Simulation summary

Within r2SCAN, KNa2CuO2 [I4mm] is found to have a cell volume V (Z = 2) of 201.0 Å³ and a volume per atom of 16.75 Å³. Within r2SCAN, ZrCo₆P₄ [P-6m2, #187] is found to have a cell volume (Z = 1) of 123.9 Å³. Within r2SCAN, MgZnSi₂O₆ [P3m1, #156] is found to have a cell volume of 94.65 Å³, a number of formula units Z of 1 and a volume per atom of 9.465 Å³. alpha-thorium orthosilicate was studied in PBEsol, where its unit cell volume (24 atoms) equals 321.0 Å³ and its volume per atom equals 13.37 Å³.